{"compound": "monoclinic ZrO2", "space_group": "P21/c", "system": "(La(Zr)–Sr(Zr)) defect complex", "method": "r2SCAN", "remark": "the host may rearrange around La_Zr–Sr_Zr(-1)", "metastable (-/2-) level relative to the valence band maximum [eV]": 1.33}
{"compound": "zinc-blende InP", "system": "(Se(P)–V(P)) defect complex", "method": "r2SCAN", "remark": "the host may rearrange around Se_P–v_P(0)", "metastable (+/0) level relative to the valence band maximum [eV]": 0.41}
{"compound": "beta-Si3N4", "system": "(Hf(Si)–P(Si)) defect complex", "method": "HSE06", "remark": "some electrons of Hf_Si–P_Si(-5) may be the host's own; Hf_Si–P_Si(-5) may not be converged", "metastable (4-/5-) level relative to the valence band maximum [eV]": 5.22, "metastable (4-/5-) level's depth below the conduction band minimum [eV]": 0.56}
{"compound": "beta-Ga2O3", "space_group": "C2/m", "system": "C on O's site next to Zr on Ga's site", "method": "HSE06", "remark": "C_O–Zr_Ga(+4) has rearranged away from the named sites; C_O–Zr_Ga(+4) may not be converged", "metastable (4+/3+) level relative to the valence band maximum [eV]": 2.31, "metastable (4+/3+) level's depth below the conduction band minimum [eV]": 1.88}